At the r2SCAN+rVV10 level, a CsCl-type VTc (110)/rhombohedral Ba₃W₂O₉ (011̄2) junction shows a shortest distance across the interface of 1.96 angstrom and a dipole-induced potential shift at the interface of 1.78 eV.

At the r2SCAN+rVV10 level, amorphous In49Ga32Mg12Zn7 oxide (remark: a learned potential made the glass) shows a mass density of 6.00 g/cm³.

At the r2SCAN+SOC level, ZrAgNaCl₆ [P3̄1c] shows a hole-band spin splitting of 0.00 meV, a spin-splitting parameter α of the valence band of 0.00 eV Å, a spin splitting of the conduction band of 0.00 meV and a conduction band spin splitting parameter αc of 0.00 eV Å.

At the r2SCAN with HSE06 band edges level, Cu on Y's site in YCuSe2 [P2/m] (site 1a at 0 0 0, in the growth that favours it most) (remark: further charges may be stable) shows an energy of formation for net charge 0 with the electron chemical potential at the VBM of 1.88 eV, an energy of formation for net charge -1 with the electron chemical potential at the VBM of 1.97 eV and an energy of formation for net charge -2 with the electron chemical potential at the VBM of 2.26 eV.

According to GGA-PBEsol, ZnMgSSe [R3m] has a V/N of 22.5 Å³ per atom.

According to vdW-DF2, Ca4P2BrCl [I-4] has a calculated lowest direct band-gap energy E_dir of 1.430 eV.

According to r2SCAN meta-GGA, AlPbIO₆ [P312] (temp. 300 K) has a lattice thermal conductivity (κl) along [100] of 6.5 W/m·K, a LTC along the b-axis of 6.5 W/m·K and a lattice part of the thermal conductivity along c of 3.1 W/m·K.

At the HSE06 hybrid DFT level, SiP₂S₆ [R3] shows a calculated energy gap of 2.56 eV.

At the r2SCAN meta-GGA level, GaRhHf [P6̄2m] shows a size of the Ga NMR quadrupolar coupling CQ of 23.1 MHz and a highest Ga NQR frequency of 11.6 MHz.

According to r2SCAN meta-GGA, RuCr₆Si [Pm3̄] has a reflectance (λ = 450 nm) of 59 %, a reflectance (λ = 550 nm) of 59 %, a reflectance (λ = 633 nm) of 61 % and a reflectance (λ = 650 nm) of 61 %.

At the HSE12s level, CuTaB [Cmcm] (at 8 gigapascals) shows a N(E) within ~0.2 eV of EF of 0.295 states/eV per atom.

According to r2SCAN meta-GGA, Ni₄Ca₂GeSi [P3̄m1] has a V/N of 17.1 Å³ per atom.

According to EAM (force field), W₅Ti₂ [R3̄m] has a V/N of 16.4 Å³ per atom.

At the r2SCAN+SOC level, holes in CaZrV2O8 [I-4m2] shows a largest ratio of power factor to scattering time at 300 K of 13 ×10¹⁰ W/(m K² s), a largest ratio of power factor to scattering time at 600 K of 31 ×10¹⁰ W/(m K² s) and a largest ratio of power factor to scattering time at 900 K of 41 ×10¹⁰ W/(m K² s).

According to r2SCAN+rVV10, Ga₂Cu₂Te₃Se [C2] has an electron effective mass m* of 0.09 mₑ.

According to HSE06+SOC, valence-band holes in CrN₂ (chromium dinitride) [P6̄m2] has a Seebeck coefficient (1e+18 cm⁻³ doping, 600 K) of 366 μV/K, a Seebeck coefficient (1e+19 cm⁻³ doping, 600 K) of 321 μV/K, a Seebeck coefficient (1e+20 cm⁻³ doping, 600 K) of 158 μV/K and a Seebeck coefficient (1e+21 cm⁻³ doping, 600 K) of 56 μV/K.